Computed values

Within r2SCAN+rVV10, tetragonal V4TaH4 (I4/m) is found to have a bulk modulus of 208 GPa.
Within r²SCAN, trigonal Al2Ga3Y (P-3m1) is found to have a bulk modulus of 78 GPa.
Within r²SCAN, monoclinic In2BeSiO6 (P21/c) is found to have a bulk modulus of 167 GPa.
rhombohedral CrTi15C13 (R3m) was studied in GGA-PBEsol, where its bulk modulus equals 210 GPa.
Within r²SCAN, rhombohedral Al2Au4CuSc (R-3m) is found to have a bulk modulus of 114 GPa.
tetragonal Al2In4Sb3As3 (P-4m2) was studied in GAM, where its bulk modulus equals 39 GPa.
rhombohedral AuCa2N (R3m) was studied in r²SCAN, where its bulk modulus equals 61 GPa.
orthorhombic RhPdTe (Pnma) was studied in r²SCAN, where its bulk modulus equals 142 GPa.
Within r²SCAN, LuScO3 (P63cm) is found to have a bulk modulus of 168 GPa.
Within r²SCAN, monoclinic SnTi9O20 (C2/m) is found to have a bulk modulus of 202 GPa.
AuGa2 (Fm-3m) was studied in r2SCAN+rVV10, where its bulk modulus equals 96 GPa.
hexagonal AuHf4GeN2 (P-6m2) was studied in r²SCAN, where its bulk modulus equals 187 GPa.
monoclinic BiRbO2 (C2/c) was studied in r²SCAN, where its bulk modulus equals 28 GPa.
hexagonal Cu2Co3La (P6/mmm) was studied in r²SCAN, where its bulk modulus equals 115 GPa.
CrZn15 (P-6m2) was studied in r²SCAN, where its bulk modulus equals 94 GPa.
Within r²SCAN, rhombohedral Pt3Ba2O8 (R-3m) is found to have a bulk modulus of 118 GPa.
Within r2SCAN+rVV10, uzonite (As4S5) is found to have a bulk modulus of 14 GPa.
Within r2SCAN+rVV10, cristobalite-like GeSe2 (I-42d) is found to have a bulk modulus of 23 GPa.
triclinic C4H6CdClN2O4P (P-1) was studied in r2SCAN+rVV10, where its bulk modulus equals 28 GPa.
Within r²SCAN, Pd3Ag2Au3 (Immm) is found to have a bulk modulus of 151 GPa.
Within r²SCAN, monoclinic Ag4Ca3Si2 (C2/m) is found to have a bulk modulus of 48 GPa.
Within r²SCAN, orthorhombic ZnCs2H4 (Pnma) is found to have a bulk modulus of 15 GPa.
tetragonal In11S16 (P-4m2) was studied in r²SCAN, where its bulk modulus equals 53 GPa.
triclinic C18H20Cl6N2Si2 (P-1) was studied in r2SCAN+rVV10, where its bulk modulus equals 10 GPa.